DFT results

At the r2SCAN level, BaFe2C2 [I4/mmm] shows an absorption of a small sphere in water (400 to 700 nm) of 22 μm²/μm³ and an absorption of a small sphere in water (700 to 1350 nm) of 6.4 μm²/μm³.

At the r2SCAN level, Cu3Ag [P4/mmm] shows an absorption of a small sphere in water (400 to 700 nm) of 29 μm²/μm³ and an absorption of a small sphere in water (700 to 1350 nm) of 0.93 μm²/μm³.